KInO₂ (R-3m), Zn substituting for In, 1 out of 7 by r2SCAN+D3(BJ) → cell spin magnetic moment 1 Bohr magnetons, maximum local spin moment 0.138 Bohr magnetons